We ran r2SCAN on Hg2BaO2Cl2 (space group P4/mbm, #127) and found that its magnitude of the O quadrupole coupling constant is 7.44 MHz and its maximum oxygen nuclear quadrupole resonance (NQR) frequency is 2.11 MHz.
When a Zn2CuP2O8(001) slab (space group P-1, #2) (6.1 Å thick) is calculated with vdW-DF-C09, the largest single-site spin moment (m_max) is 0.553 Bohr magnetons.
When V2ZrC (space group P63/mmc, #194) is calculated with PBEsol, the atomic volume is 13.4 Å³/atom.
We ran r²SCAN with HSE06 band edges on the V_S defect in Bi2Sr2O2S3 (space group C2/m, #12) (lattice site 4i, frac. coords [0.37, 0, 0.29]) (remark: further charges may be stable) and found that its E_ZPL (hole capture, initial charge 0) is 1.07 eV, its lattice relaxation energy for hole capture by the 0 charge state is 0.56 eV, its mean phonon energy ħω for hole capture at q = 0 is 23 meV, its lower bound on the Huang–Rhys factor S for hole capture in charge state 0 is 24.1, its classical barrier for nonradiative hole capture in charge state 0 is 0.12 eV and its E_em (radiative h⁺ capture, initial charge 0) is 0.51 eV.
When Y8Se3S4 (space group C2/m, #12) is calculated with r2SCAN (remark: metallic, and in good metals electrons carry most of the heat), the Pugh's ratio B/G is 1.97, the longitudinal sound velocity v_L is 5.23 km/s, the shear wave velocity is 2.87 km/s, the Debye sound velocity v_D is 3.20 km/s, the θ_D is 333 K and the minimum lattice thermal conductivity is 0.74 W/m·K.
When the 119Sn Mössbauer effect in SnPdLu (space group P-62m, #189) is calculated with r2SCAN, the isomer shift (IS) at the Sn site relative to CaSnO3 or SnO2 is 1.67 mm/s, the ΔE_Q(Sn) is 0.73 mm/s, the zz component of the Sn electric-field-gradient tensor in its principal axis system is -8.30 ×10²¹ V/m² and the Sn quadrupolar asymmetry parameter η_Q is 0.65.
When cubic AlSb is calculated with BEEF-vdW, the effective isotropic shear modulus μ is 29.1 GPa, the isotropic modulus of elasticity E is 72.5 GPa, the isotropic transverse contraction ratio is 0.247, the elastic tensor component C11 is 75.2 GPa, the elastic tensor component C12 is 34.0 GPa and the elastic tensor component C13 is 34.0 GPa. In the lab, it shows a shear modulus of 31.1 GPa (zincblende, isotropic polycrystal average), a Young's modulus of 79.4 GPa (zincblende, isotropic polycrystal average), a Poisson's ratio of 0.26 (polycrystal, 298 K), a C11 of 89.4 GPa (cubic ZnS structure) and a C12 of 43.4 GPa (cubic).
When a NbTaN2(10-10) slab (space group P-62m, #189) (10.3 Å thick) is calculated with r²SCAN+SOC, the density of states within about 0.2 eV of the Fermi energy is 0.400 states/eV per atom.
When Ga2Pt3Y (space group P6/mmm, #191) is calculated with r2SCAN, the computed band gap is 0.00 eV.
When AuBiOS (space group C2/m, #12) is calculated with r²SCAN with spin–orbit coupling (remark: The undoped crystal's own electrons and holes change the coefficient by 10 μV/K or more up to 10²⁰ per cm³ at 300 K, up to 10²⁰ at 600 K and up to 10²⁰ at 900 K, and the second set's often at heavier doping and lower temperature too. Those values hang on the overlap, and on giving electrons and holes the same relaxation time. r2SCAN can close a real gap. HSE06 gives these bands a gap of 0.03 eV), the Seebeck coefficient α at 300 K without doping is 48 μV/K, the Seebeck coefficient α at 600 K without doping is 51 μV/K and the Seebeck coefficient α at 900 K without doping is 46 μV/K.
When amorphous silicon germanium aluminum oxide (Ge/(Si+Ge+Al) = 0.22, Al/(Si+Ge+Al) = 0.1) is calculated with r2SCAN (remark: a learned potential made the glass), the dielectric constant κ (static) is 4.612.
We ran HSE06 on a Ta3LaO9(010) slab (space group Pnma, #62) (outermost layer half a layer of LaO3, subsurface 2 O, from the bulk band edges) and found that its surface electron affinity is 2.99 eV.
When C6H8N2O6 (space group P-1) is calculated with HSE06, the computed smallest valence-to-conduction band separation at the same k-point is 4.27 eV and the computed SOC-corrected band gap is 4.22 eV.
When Ga2Ni2RuCuTa2 (space group C222, #21) is calculated with r2SCAN, the atomic volume is 13.7 Å³/atom.
When DyRuB2 (space group Pnma) is calculated with r2SCAN, the shortest B–B distance is 1.76 angstrom, the minimum Ru–B interatomic distance is 2.23 angstrom and the minimum Dy–B interatomic distance is 2.63 angstrom.
When NdCl3O12 (space group P63/m, #176) is calculated with r2SCAN, the rms atomic displacement of neodymium per Cartesian direction at 298 K is 0.101 angstrom, the rms atomic displacement of chlorine per Cartesian direction at 298 K is 0.105 angstrom and the rms atomic displacement of oxygen per Cartesian direction at 298 K is 0.157 angstrom.
We ran r²SCAN+rVV10 on bilayer Ti2PSe2 and found that its out-of-plane interlayer force constant per unit area is 67.1 GPa/nm, its shear stiffness K_s is 20.4 GPa/nm and its interlayer gap between outermost atomic planes is 3.04 angstrom.
When MoTi3CN (space group Imm2, #44) is calculated with HSE06 (remark: doubtful: it includes the strain energy of another functional's geometry), the formation energy per atom is -0.89 eV atom⁻¹.
We ran r2SCAN on Sn2Co4YGe4 (space group I-42m, #121) and found that its average net Bader charge per Y atom is 1.71 e, its average net Bader charge per Co atom is -0.36 e, its average net Bader charge per Sn atom is 0.24 e and its average net Bader charge per Ge atom is -0.19 e.
We ran r²SCAN+rVV10 on a cubic Ac(100)/hexagonal CuScO2(11-20) stack (remark: this method failed a lab check: work of separation) and found that its separation work is 3.10 J/m².
When BiLa3O6 (space group R-3, #148) is calculated with r²SCAN+D3(BJ)-ATM, the mean electronic dielectric constant ε_∞ is 4.501, the direction-averaged n(0) is 2.122 and the refractive index difference n_e − n_o is -0.048.
We ran r²SCAN+rVV10 on Ho2Te5 (space group Cmcm, #63) and found that its formation energy per atom is -1.19 eV atom⁻¹.
We ran r²SCAN+rVV10 on a hexagonal Ge2Sb2Te5(10-10) slab (space group P-3m1, #164) (outermost layer Te (out of SbTe2), subsurface SbTe (out of SbTe2) and Ge2Te) and found that its average surface stress (f_xx + f_yy)/2 (positive in tension) is 0.7 N/m.
We ran OFR2 on Nb3W2C5 (space group P-6m2, #187) and found that its density of states within about 0.2 eV of the Fermi energy is 0.548 states/eV per atom.